DFT results

formula	space group	case	method	remark	result
MoLaN₃	Cmcm	-	AM05	-	average volume per atom 14.8 Å³ per atom
Zn₃Au₂Y₃	Cmcm	-	r²SCAN	-	imaginary dielectric function ε_2 (interband only) at 0.5 eV 108; imaginary dielectric function ε_2 (interband only) at 0.75 eV 65; imaginary dielectric function ε_2 (interband only) at 1 eV 45; imaginary dielectric function ε_2 (interband only) at 1.25 eV 33; imaginary dielectric function ε_2 (interband only) at 1.5 eV 23; imaginary dielectric function ε_2 (interband only) at 2 eV 9.7
Rb₃B₁₂H₁₂Br	R-3m	CB electrons	HSE06+SOC	-	thermopower at 300 K for a doping level of 1e+18 cm⁻³ -384 μV K⁻¹; thermopower at 300 K for a doping level of 1e+19 cm⁻³ -195 μV K⁻¹; thermopower at 300 K for a doping level of 1e+20 cm⁻³ -59 μV K⁻¹
GaInPd₂Ti₂	P-6m2	-	r²SCAN	-	Drude plasma energy ħΩ_p 2.64 eV; rms band velocity at the Fermi level 2.75 ×10⁵ m/s; ρλ 21.2 ×10⁻¹⁶ Ω m²; ħω_p,min 2.61 eV; plasma frequency along the direction where it is highest 2.66 eV; resistivity scaling figure of merit ρλ for the best axis 20.1 ×10⁻¹⁶ Ω m²
HgBeTe2	Cm	-	r2SCAN+SOC	The undoped crystal's own electrons and holes change the coefficient by 10 μV/K or more up to 10¹⁸ per cm³ at 900 K, and the second set's often at heavier doping and lower temperature too. Those values hang on the gap, and on giving electrons and holes the same relaxation time. r2SCAN usually makes a gap too narrow. HSE06 gives these bands a gap of 1.37 eV	600 K thermoelectric power (TEP) without doping -56 μV K⁻¹; 900 K thermoelectric power (TEP) without doping -89 μV K⁻¹
NiFeSi₄	I4₁/amd	-	r²SCAN	-	frequency increase Δω of the highest Raman mode on a linear contraction of 1% 24.8 cm⁻¹
GeOF₂	C2/m	-	r2SCAN+rVV10	-	energy separation between the two highest valence bands 0.05 eV
BiCd2HfO6	R3	-	r²SCAN	-	DOS at E_F with SOC 0.15 per eV per atom
HSF	P2₁2₁2₁	-	HSE06+D3	without LO-TO splitting	highest-frequency Γ mode without LO–TO splitting 2718 cm⁻¹
KGdTe2	R-3m	155Gd Mössbauer spectrum	r2SCAN+rVV10	-	δ(Gd) relative to the SmPd₃ source 0.54 mm/s; Gd Mössbauer quadrupole coupling constant e²qQ 0.24 mm/s; main component V_zz of the EFG tensor at Gd 0.54 ×10²¹ V/m²; electric field gradient asymmetry η at the gadolinium nucleus 0.13
Lu₅Y₃O₄	C2	-	GGA-PBEsol	-	frequency of the lowest Γ-point optical mode (negative values denote imaginary frequencies) 47.90 cm⁻¹
SnGeS3	P21/c	holes	HSE06+SOC	-	thermopower at 300 K for a doping level of 1e+18 cm⁻³ 461 μV K⁻¹; thermopower at 300 K for a doping level of 1e+19 cm⁻³ 266 μV K⁻¹; thermopower at 300 K for a doping level of 1e+20 cm⁻³ 101 μV K⁻¹; thermopower at 300 K for a doping level of 1e+21 cm⁻³ 43 μV K⁻¹